First-principles data

CsTiSe2 in No. 15 by HSE06 -> calculated bandgap energy 1.9 eV